Compound  Space group  Method  Result
Cu8TiPt2  Cm  r2SCAN meta-GGA  cell volume (22 atoms) 279.1 Å³; volume per atom 12.68 Å³
FeGa2  Fddd  HSE06 hybrid DFT  volume of the unit cell (24 atoms) 306.3 Å³